Simulation summary

[r²SCAN + SOC] Ag₃Rh(PO₄)₂ in No. 12: valence spin splitting = 0.00 meV, valence spin splitting coefficient α = 0.00 eV Å, conduction spin splitting = 0.00 meV, conduction spin splitting coefficient α = 0.00 eV Å
[r²SCAN + SOC] C₂₄H₁₄F₁₂N₄O₈Rh₂ in No. 2: valence spin splitting = 0.00 meV, valence spin splitting coefficient α = 0.00 eV Å, conduction spin splitting = 0.00 meV, conduction spin splitting coefficient α = 0.00 eV Å
[r²SCAN + SOC] C22H32N2O5 in P1: valence spin splitting = 0.00 meV, conduction spin splitting = 0.00 meV
[r²SCAN + SOC] C10H18N2O6 in P21: valence spin splitting = 2 meV, conduction spin splitting = 0.00 meV
[r²SCAN + SOC] Ag2ThBr8 in C2/m: valence spin splitting = 0.00 meV, valence spin splitting coefficient α = 0.00 eV Å, conduction spin splitting = 0.00 meV, conduction spin splitting coefficient α = 0.00 eV Å
[r²SCAN + SOC] MgAl₃SiO₆(BO₃) in No. 62: valence spin splitting = 0.00 meV, valence spin splitting coefficient α = 0.00 eV Å, conduction spin splitting = 0.00 meV, conduction spin splitting coefficient α = 0.00 eV Å
[r²SCAN + SOC] YZnCl₅ in No. 15: valence spin splitting = 0.00 meV, valence spin splitting coefficient α = 0.00 eV Å, conduction spin splitting = 0.00 meV, conduction spin splitting coefficient α = 0.00 eV Å
[r²SCAN + SOC] K2AgIrBr6 in R-3: valence spin splitting = 0.00 meV, valence spin splitting coefficient α = 0.00 eV Å, conduction spin splitting = 0.00 meV, conduction spin splitting coefficient α = 0.00 eV Å